Calculated properties

Zn2Ca (space group P6_3/mmc) by r²SCAN => reflection dip wavelength λ_dip 570 nm, reflectance R(λ_dip) 66 %
CuLuS2 (space group P3m1) by r²SCAN => electron–LO-phonon coupling constant α_e 1.08, electron polaron binding energy E_p 36 meV, polaron mass for electrons 0.92 m_0, hole Fröhlich coupling constant 0.923, hole polaron stabilization energy 31 meV, polaronic hole mass 0.76 m_0